Simulation summary

PBEsol predicts that Sn4ZnSe5 (space group I4, No. 79) has a volume of the unit cell of 503.6 Å³ and a number of formula units Z of 2.